First-principles data

| Crystal | Space group | Functional | Bandgap pressure coefficient α_P [meV/GPa] | Calculated V(dE_g/dV) [eV] | Calculated direct-gap volume deformation potential a_V [eV] | Bulk modulus [GPa] |
|---|---|---|---|---|---|---|
| RbAuI6 | #2 | r²SCAN+rVV10 | -152 | 1.45 | 1.08 | 9.5 |